With r²SCAN, we obtain for Ti2Mn (space group I4/mmm) a shear modulus of 39 GPa.
With r²SCAN, we obtain for 4H-BaRhO3 a shear modulus of 53.3 GPa, a Young's modulus of 140 GPa, a Poisson ratio of 0.31, a density of 6.95 g/cm³, a hydrostatic bulk modulus of 122 GPa and a universal anisotropy index of 0.22.
Calculations on rock-salt LaAs with r2SCAN+rVV10 yield a shear modulus of 45 GPa and a Young's modulus of 112 GPa.
Calculations on C9H6EuN3O7 (space group P-1, no. 2) with r2SCAN+rVV10 yield a shear modulus of 12.7 GPa, a Young's modulus of 32.9 GPa, a Poisson ratio of 0.30, a density of 2.59 g/cm³, a hydrostatic bulk modulus of 20.9 GPa and a universal anisotropy index of 4.1.
With r²SCAN, we obtain for YNiP2 (space group Pnma, no. 62) a shear modulus of 52 GPa and a Young's modulus of 134 GPa.
With r2SCAN+rVV10, we obtain for Ba4Se3S (space group R-3m, no. 166) a shear modulus of 24.2 GPa, a Young's modulus of 61.0 GPa, a Poisson ratio of 0.26, a density of 4.83 g/cm³, a hydrostatic bulk modulus of 42.1 GPa and a universal anisotropy index of 1.1.
Experiment gives CaNb2O6 (Pbcn) a density of 4.76 g/cm³ (from XRD lattice parameters). Calculations on CaNb2O6 (space group C2/m) with r²SCAN yield a shear modulus of 51.8 GPa, a Young's modulus of 133 GPa, a Poisson ratio of 0.28, a density of 4.31 g/cm³, a hydrostatic bulk modulus of 98.9 GPa and a universal anisotropy index of 0.92.
With r²SCAN, we obtain for perovskite ZnGeO3 (space group Pnma, no. 62) a shear modulus of 117 GPa and a Young's modulus of 302 GPa.